Calculated properties

| Compound | Symmetry | Method | Result |
|---|---|---|---|
| sulfur | P3$_{2}$21 | PET-OMat-S (machine-learned potential) | unit cell volume (3 atoms) 102.9 Å³ |
| SbTa$_{5}$ | P-62m | MS-B86bl | volume of the conventional unit cell (6 atoms) 110.6 Å³ |
| SbScO3 | R3m | GGA-PBEsol | volume of the unit cell (hexagonal axes) 218.2 Å³; number of formula units Z 3 |
| Y4N2Te3 | C2/m | r²SCAN | unit cell volume (Z = 2) 456.8 Å³; volume per atom 25.38 Å³ |
| PdPtTi$_{6}$ | Pm-3 | HISS | unit-cell volume 126.0 Å³; number of formula units Z 1; volume per atom 15.75 Å³ |
| InAl4Sb5 | R3m | GGA-PBE | unit cell volume (hexagonal axes) 942.2 Å³; number of atoms in the cell 30 |
| PTeTi | Immm | PET-OMat-S (machine-learned potential) | unit cell volume 228.7 Å³; number of atoms in the cell 12; volume per atom 19.06 Å³ |
| CdI2-type vanadium diiodide | P-3m1 | r2SCAN+U | unit-cell volume (Z = 1) 104.5 Å³ |